Computed values

[r2SCAN+rVV10] BeCdSSe [Pmm2]: volume = 21 Å³/atom
[Stillinger-Weber (force field)] Zn4Se3Te [R3m]: lowest optical phonon at the zone centre (negative if imaginary) = 48.73 cm⁻¹